Calculated properties

Task: estimate the HSE06 result for a cubic K2TeCl6(311) slab (Fm-3m, No. 225) (terminated by Cl (out of KCl3), with KCl2 (out of KCl3) and Te beneath, from the bulk band edges).
Answer: surface ionization energy 6.9 eV